cubic ZrSr₂GeO₆ in #225 by r2SCAN meta-GGA → electron density of states mass 2.5 m_e, effective density of conduction states at 300 K 1e+20 per cm³, distance to the next conduction band 0.00 eV, hole mass 1.9 m_e, hole density of states mass 5.4 m_e, effective density of valence states at 300 K 3.1e+20 per cm³